First-principles data

| compound | space group | system | theory | paramagnetic DFT+DMFT gap [eV] | maximum persistent local moment μ_loc (one Cartesian component, paramagnetic DMFT) [Bohr magnetons] | maximum root-mean-square z component of the instantaneous local moment in DMFT [Bohr magnetons] |
|---|---|---|---|---|---|---|
| LiNi2O4 | Imma, orthorhombic | double counting: following, kelvin: 600 | PBEsol+DMFT at 600 K, paramagnetic | 0.0 | 0.9 | 1.35 |